Simulation summary

Within DFT (r2SCAN), LaPr2SmO4Se3 [Amm2] is found to have a distance to the next valence band of 0.10 eV.

Within DFT (r2SCAN), Ba2MgPd4Sb3 [P-4m2] is found to have a states at the Fermi level of 0.48 per eV per atom.

In2GaP2Sb(010) [Cm] (thickness t = 8.4 Å) was studied in hybrid DFT (HSE06), where its surface electron affinity equals 3.64 eV.

Within DFT (r2SCAN), SrVCoAs2 [I-4m2] is found to have a resistivity times mean free path along worst axis of 181 ×10⁻¹⁶ Ω m² and a spin polarisation of current of 100 %.